Computed values

1. C<sub>12</sub>H<sub>8</sub>F<sub>12</sub>I<sub>2</sub>N<sub>2</sub> (space group P-1, No. 2): r2SCAN+rVV10 n(C 2p) per atom summed over filled states 2.3, carbon 2p band centre (filled states only, valence band top at zero) -5.18 eV, n(H 1s) per atom summed over filled states 0.7, hydrogen 1s band centre (filled states only, valence band top at zero) -4.25 eV, n(N 2p) per atom summed over filled states 3.6, nitrogen 2p band centre (filled states only, valence band top at zero) -2.22 eV
2. C<sub>20</sub>H<sub>12</sub>N<sub>4</sub>S<sub>4</sub> (space group C2/c, No. 15): rVV10 (remark: doubtful: the cell isn't fully relaxed) polycrystalline shear modulus in the Voigt-Reuss-Hill approximation 5.24 GPa, Young's modulus (Voigt–Reuss–Hill average) 13.71 GPa, Hill-averaged Poisson ratio 0.310